First-principles data

A (110) slab of brownmillerite-type Ca2MnAlO5 (terminated by half a layer of Mn, with CaO beneath) was studied in r2SCAN, where its mean surface energy equals 1.31 J/m² and its mean tensile surface stress averaged over directions equals 0.9 N/m.
The (001) surface of Ca13Al14 (C2/m) (ending in Al over CaAl2 and, on the other side, ending in 2 Ca over Al) was studied in r2SCAN, where its mean surface energy equals 0.84 J/m² and its mean tensile surface stress averaged over directions equals 0.4 N/m.
A (10-1) slab of Cu2InAlSeS3 (P1, triclinic) (Cu-terminated, with Se beneath and, on the other side, S-terminated, with Al beneath) was studied in r2SCAN, where its mean surface energy equals 0.52 J/m² and its mean tensile surface stress averaged over directions equals 0.1 N/m.
Within r2SCAN, a (001) slab of La3Os2O10 (C2/m, monoclinic) (Os-terminated, with 2 O, O, O, 2 La, O, O, 2 O, Os and O beneath and, on the other side, O-terminated, with La beneath) is found to have a mean surface energy of 1.11 J/m² and a mean tensile surface stress averaged over directions of -0.7 N/m.
Within r²SCAN+rVV10, a (001) slab of ordered Mg0.2Hg0.8Te (I-4m2, tetragonal) (terminated by half a layer of Hg, with Te, Hg, Te, Hg, Te and Mg beneath and, on the other side, terminated by half a layer of Hg, with Te, Hg, Te and Mg beneath) is found to have a mean surface energy of 0.23 J/m² and a mean tensile surface stress averaged over directions of 0.3 N/m.
Within r2SCAN, a (100) slab of FeCo3 (P4/mmm, tetragonal) (terminated by 2 Co, with FeCo beneath and, on the other side, FeCo-terminated, with 2 Co beneath) is found to have a mean surface energy of 2.81 J/m² and a mean tensile surface stress averaged over directions of 2.4 N/m.
Within r2SCAN, a (10-1) slab of Bi3O5 (P-1, triclinic) (Bi-terminated, with O and O beneath and, on the other side, O-terminated, with Bi beneath) is found to have a mean surface energy of 0.34 J/m² and a mean tensile surface stress averaged over directions of 0.3 N/m.
Within r2SCAN, a (010) slab of La3Mg2Au3Sn (Amm2, orthorhombic) (terminated by half a layer of Mg, with Au beneath and, on the other side, terminated by half a layer of Mg, with LaAuSn beneath) is found to have a mean surface energy of 1.04 J/m² and a mean tensile surface stress averaged over directions of 1.1 N/m.
Within r2SCAN, a (100) slab of ScRu3C (Pm-3m, cubic) (Ru2C-terminated, with ScRu beneath and, on the other side, ScRu-terminated, with Ru2C beneath) is found to have a mean surface energy of 2.49 J/m² and a mean tensile surface stress averaged over directions of 2.5 N/m.
A (102) slab of AgCuIn2S4 (I-4, tetragonal) (S-terminated, with AgCuIn2S3 beneath and, on the other side, AgCuIn2S3-terminated, with S beneath) was studied in r2SCAN, where its mean surface energy equals 0.52 J/m², its filled surface states above valence top equals 0.20 eV and its mean tensile surface stress averaged over directions equals 0.2 N/m.
A (10-11) slab of Cu4Ti7S16 (R3m, rhombohedral) (terminated by S (out of 3 S), with Cu beneath and, on the other side, terminated by 2 S (out of 3 S), with S beneath) was studied in r2SCAN, where its mean surface energy equals 0.59 J/m² and its mean tensile surface stress averaged over directions equals 0.8 N/m.
A (001) slab of Zr4GaN2 (Cmcm, orthorhombic) (ZrGa-terminated, with Zr beneath and, on the other side, Zr-terminated, with N beneath) was studied in r2SCAN, where its mean surface energy equals 2.05 J/m² and its mean tensile surface stress averaged over directions equals 3.2 N/m.
A (10-11) slab of Sr2LaMg9 (R-3m, rhombohedral) (Mg-terminated, with 2 Mg, Mg and 2 Mg beneath and, on the other side, Sr-terminated, with Mg beneath) was studied in r2SCAN, where its mean surface energy equals 0.75 J/m² and its mean tensile surface stress averaged over directions equals 0.3 N/m.
The (101) surface of FeIn(AsO4)2 (I-4m2) (ending in In over 2 O and, on the other side, ending in Fe over 2 O) was studied in r²SCAN+U, where its mean surface energy equals 0.73 J/m², its filled surface states above valence top equals 1.28 eV and its mean tensile surface stress averaged over directions equals 1.4 N/m.
A (011) slab of ScHf2NiIr2Al3 (Amm2, orthorhombic) (Al-terminated, with HfNiAl, Al and Ir beneath and, on the other side, Ir-terminated, with Sc beneath) was studied in r2SCAN, where its mean surface energy equals 2.05 J/m² and its mean tensile surface stress averaged over directions equals 0.8 N/m.
Within r²SCAN+rVV10, a (001) slab of defect chalcopyrite HgAl2Te4 (terminated by half a layer of Al, with 2 Te beneath) is found to have a mean surface energy of 0.62 J/m², a filled surface states above valence top of 0.98 eV, an empty surface states below conduction bottom of 0.26 eV and a mean tensile surface stress averaged over directions of -0.2 N/m.